{"formula": "C₉H₇ClN₂S₂", "sg": "P2₁", "xc": "r2SCAN+rVV10", "dNN(C–H) [Å]": 1.08, "dNN(C–N) [Å]": 1.29, "distance between nearest carbon atoms [Å]": 1.37, "dNN(C–Cl) [Å]": 1.71, "dNN(C–S) [Å]": 1.72}
{"formula": "Gd₃Rh₂Ag", "sg": "P4/mmm", "xc": "r²SCAN", "dNN(Gd–Rh) [Å]": 2.96, "dNN(Gd–Ag) [Å]": 3.18}
{"formula": "Tl₂NpI₂Cl₄", "sg": "C2/m", "xc": "r2SCAN+rVV10", "dNN(Np–Cl) [Å]": 2.59, "dNN(Np–I) [Å]": 3.02, "dNN(Tl–Cl) [Å]": 3.32}
{"formula": "Sr₅Br₈Cl₂", "sg": "P4/n", "xc": "r2SCAN+rVV10", "dNN(Sr–Cl) [Å]": 2.97, "dNN(Sr–Br) [Å]": 3.10}
{"formula": "RaMn2Sb2", "sg": "I4/mmm", "xc": "r2SCAN+rVV10", "dNN(Mn–Sb) [Å]": 2.74, "dNN(Ra–Sb) [Å]": 3.73}
{"formula": "CeP₂O₆F₂", "sg": "P3̄m1", "xc": "r2SCAN+rVV10", "dNN(P–O) [Å]": 1.51, "dNN(P–F) [Å]": 1.55, "dNN(Ce–O) [Å]": 2.23}
{"formula": "SeS", "sg": "C2", "xc": "r2SCAN+rVV10", "distance between nearest sulfur atoms [Å]": 1.97, "distance between nearest selenium atoms [Å]": 2.26}
{"formula": "Sm₄HoN₅", "sg": "I4", "xc": "r²SCAN", "dNN(Ho–N) [Å]": 2.43, "dNN(Sm–N) [Å]": 2.48}
{"formula": "LaPd₆P₄", "sg": "P6̄m2", "xc": "r²SCAN", "dNN(Pd–P) [Å]": 2.40, "dNN(La–P) [Å]": 3.07}
{"formula": "Y₂CuAl₂", "sg": "C2/m", "xc": "r²SCAN", "dNN(Cu–Al) [Å]": 2.50, "dNN(Y–Al) [Å]": 3.07, "dNN(Y–Cu) [Å]": 3.07}
{"formula": "DyAu₃Al₇", "sg": "R3̄c", "xc": "r²SCAN", "dNN(Au–Al) [Å]": 2.57, "dNN(Dy–Au) [Å]": 3.23}
{"formula": "Li₂PdRhF₈", "sg": "Cmmm", "xc": "r²SCAN", "dNN(Pd–F) [Å]": 1.94, "dNN(Li–F) [Å]": 1.96, "dNN(Rh–F) [Å]": 1.96}